Computed values

- Cs<sub>4</sub>Pb<sub>3</sub>P<sub>4</sub>S<sub>15</sub> in #1: r2SCAN unit cell volume (Z = 1) 792.2 Å³